CdZnSiO4 (Imma) | DFT-PBEsol | conventional cell volume 300.5 Å³ | number of formula units Z 4